Calculated properties

crystal; symmetry; functional; E above hull [meV per atom]; cohesive energy (E_coh) [eV per atom]; density ρ [g/cm³]
Ga₂CaBr₄; #12; r²SCAN+rVV10; 103; 3.27; 4.02